At the r²SCAN level, AgRh2Se4 (space group Fd-3m, no. 227) shows a mean Bader charge (Ag) of 0.33 e, a mean Bader charge (Rh) of 0.34 e and a mean Bader charge (Se) of -0.25 e. At the GLLB-SC level, ZrSi3C4 (space group P-4m2, no. 115) (remark: doubtful) shows a hole mass (harmonic mean over directions) of 0.760 m_e. At the r²SCAN level, BiCu2AlS4 (space group I-42m, no. 121) shows an electron mass (in the ab plane) of 0.65 m_e and an electron mass (along c) of 2.0 m_e. At the r²SCAN level, Mg3Rh5Si6 (space group Pmmn) shows a formation energy of -0.63 eV per atom. According to HSE06, a nickel interstitial in SiN1.333 glass (site-averaged) (remark: this method failed its lab check in oxides; a learned potential made the glass) has an effective correlation energy U (charge +1) of 1.57 eV. According to r²SCAN+rVV10, ZnF2 (100) [P4_2/mnm] covered by Se (10-10) [P3_121] has a work of separation of 0.273 J/m², a shortest distance across of 2.76 Å and an interface dipole of -0.720 eV. According to r²SCAN+rVV10, Ta3N5 (001) [Cmcm] covered by InSe (0001) [P6_3/mmc] has a work of separation of 0.446 J/m², a shortest distance across of 2.95 Å and an interface dipole of -0.425 eV. At the r²SCAN+rVV10 level, C15H9BrCl2O (space group P2_1, no. 4) shows an electrons per atom (filled shells, Br 4p) of 5.0, a band centre from the valence band top (filled shells, Br 4p) of -2.31 eV, an electrons per atom (filled shells, Cl 3p) of 5.1 and a band centre from the valence band top (filled shells, Cl 3p) of -3.27 eV. At the vdW-DF2 level, BaMg2AgSi (100) (space group I4mm, no. 107) (9.1 Å thin film) (remark: doubtful: it includes the strain energy of another functional's geometry) shows a surface energy of 0.70 J/m². According to vdW-DF3-opt2, HfZrCuAgSn4 (space group Pmm2) (remark: doubtful: it includes the strain energy of another functional's geometry) has a formation energy of -0.26 eV per atom. At the r²SCAN level, CuPSe (space group Pnma, no. 62) shows a unscreened plasma energy of free electrons of 1.55 eV, a least unscreened plasma energy over polarisations of 1.20 eV, a sunlight absorbed by an opaque piece of 64 %, a daylight through a 10 nm film of 40 % and a mean interband ε2 from 800 to 2500 nm of 6.7. According to r²SCAN+rVV10, Ba2SiS4 (space group Pnma, no. 62) has a highest mode slope of 10.0 cm-1/GPa, a highest mode Gruneisen parameter of 0.73, a least Gruneisen parameter of modes from 50 cm-1 of -0.1 and a bulk modulus of 41 GPa. At the r²SCAN with spin–orbit coupling level, BaMgSnSb2 (space group Cmc2_1, no. 36) (remark: The undoped crystal's own electrons and holes change the coefficient by 10 μV/K or more up to 10²¹ per cm³ at 300 K, up to 10²¹ at 600 K and up to 10²¹ at 900 K, and the second set's often at heavier doping and lower temperature too. Those values, of which some even have their sign reversed, hang on the overlap, and on giving electrons and holes the same relaxation time. r2SCAN can close a real gap. HSE06 gives these bands no gap) shows a undoped Seebeck coefficient (300 K) of -4 μV/K, a undoped Seebeck coefficient (600 K) of -12 μV/K and a undoped Seebeck coefficient (900 K) of -20 μV/K. At the r²SCAN+rVV10 level, Ba2TeSe4 (space group P21/m) shows a gap slope with pressure of -9.8 meV/GPa, a theoretical gap slope with log volume of 0.32 eV, a theoretical least direct gap slope with log volume of 0.32 eV and a hydrostatic bulk modulus of 32.3 GPa. At the r²SCAN level, ZnInF5 (space group C2/c, no. 15) shows a formation energy of -2.65 eV per atom. According to r²SCAN, MnCo3Ge2 (0001) (space group P-3m1, no. 164) has a surface energy of 1.44 J/m².